Computed values

r²SCAN run on cubic intermetallic HfPdZnIn (space group F-43m, #216) finished: energy above hull (E_hull) = 65 meV atom⁻¹, crystal binding energy relative to isolated atoms = 4.02 eV/atom, density of states at the Fermi level = 0.33 per eV per atom, band value of the electronic specific heat coefficient = 3.08 mJ/(mol K²), mass density = 11.04 g/cc, formation energy with SOC = -0.431 eV/atom
r²SCAN run on V2W3Cr4 (space group P-3m1) finished: energy above hull (E_hull) = 119 meV atom⁻¹, crystal binding energy relative to isolated atoms = 5.18 eV/atom, density of states at the Fermi level = 0.48 per eV per atom, band value of the electronic specific heat coefficient = 10.17 mJ/(mol K²), mass density = 11.78 g/cc, formation energy with SOC = 0.076 eV/atom
r²SCAN run on cubic Mg6AlS8 (magnesium aluminum sulfide) (space group Fm-3m, #225) finished: energy above hull (E_hull) = 86 meV atom⁻¹, crystal binding energy relative to isolated atoms = 3.97 eV/atom, density of states at the Fermi level = 0.54 per eV per atom, band value of the electronic specific heat coefficient = 18.9 mJ/(mol K²), mass density = 2.59 g/cc
r²SCAN run on LiPt2 (space group Fd-3m) finished: energy above hull (E_hull) = 74 meV atom⁻¹, crystal binding energy relative to isolated atoms = 4.78 eV/atom, density of states at the Fermi level = 0.35 per eV per atom, band value of the electronic specific heat coefficient = 2.49 mJ/(mol K²), mass density = 13.13 g/cc, formation energy with SOC = -0.439 eV/atom
r²SCAN run on orthorhombic intermetallic Sc3Pd4Al4 (space group Immm, #71) finished: energy above hull (E_hull) = 90 meV atom⁻¹, crystal binding energy relative to isolated atoms = 4.71 eV/atom, density of states at the Fermi level = 0.71 per eV per atom, band value of the electronic specific heat coefficient = 18.3 mJ/(mol K²), mass density = 5.78 g/cc
r²SCAN run on monoclinic As4 Hf1 Pd4 Ti1 Zr1 (space group Pm, #6) finished: energy above hull (E_hull) = 27 meV atom⁻¹, crystal binding energy relative to isolated atoms = 4.88 eV/atom, density of states at the Fermi level = 0.13 per eV per atom, band value of the electronic specific heat coefficient = 3.4 mJ/(mol K²), mass density = 8.89 g/cc, formation energy with SOC = -0.823 eV/atom
r²SCAN run on tetragonal LaCoCuP2 (lanthanum cobalt copper phosphide) (space group I-4m2, #119) finished: energy above hull (E_hull) = 75 meV atom⁻¹, crystal binding energy relative to isolated atoms = 4.72 eV/atom, density of states at the Fermi level = 0.34 per eV per atom, band value of the electronic specific heat coefficient = 4.00 mJ/(mol K²), mass density = 6.42 g/cc
r²SCAN run on orthorhombic Ba2PtRhN2 (barium platinum rhodium nitride) (space group Pmmm, #47) finished: energy above hull (E_hull) = 7 meV atom⁻¹, crystal binding energy relative to isolated atoms = 4.82 eV/atom, density of states at the Fermi level = 0.31 per eV per atom, band value of the electronic specific heat coefficient = 4.44 mJ/(mol K²), mass density = 8.00 g/cc, formation energy with SOC = -0.678 eV/atom
r2SCAN+rVV10 run on tetragonal Y2CuSb4 (yttrium copper antimonide) (space group P-4m2, #115) finished: energy above hull (E_hull) = 7 meV atom⁻¹, crystal binding energy relative to isolated atoms = 4.23 eV/atom, density of states at the Fermi level = 0.31 per eV per atom, band value of the electronic specific heat coefficient = 5.11 mJ/(mol K²), mass density = 6.92 g/cc, formation energy with SOC = -0.806 eV/atom
r2SCAN+rVV10 run on rhombohedral NaPu3Cl8 (sodium plutonium chloride) (space group R-3m, #166) finished: energy above hull (E_hull) = 20 meV atom⁻¹, crystal binding energy relative to isolated atoms = 4.30 eV/atom, density of states at the Fermi level = 1.01 per eV per atom, band value of the electronic specific heat coefficient = 28.6 mJ/(mol K²), mass density = 5.54 g/cc, formation energy with SOC = -2.333 eV/atom
r²SCAN run on hexagonal La7Rh5In6Ge3 (lanthanum rhodium indium germanide) (space group P-6, #174) finished: energy above hull (E_hull) = 3 meV atom⁻¹, crystal binding energy relative to isolated atoms = 4.70 eV/atom, density of states at the Fermi level = 0.73 per eV per atom, band value of the electronic specific heat coefficient = 36.1 mJ/(mol K²), mass density = 7.82 g/cc
r2SCAN+rVV10 run on monoclinic NbMoSe5 (niobium molybdenum selenide) (space group P2_1/m, #11) finished: energy above hull (E_hull) = 61 meV atom⁻¹, crystal binding energy relative to isolated atoms = 4.47 eV/atom, density of states at the Fermi level = 0.19 per eV per atom, band value of the electronic specific heat coefficient = 3.08 mJ/(mol K²), mass density = 6.33 g/cc